First-principles data

Within PBE, Ge (space group P6₃/mmc) is found to have a volume of the unit cell (4 atoms) of 80.64 Å³.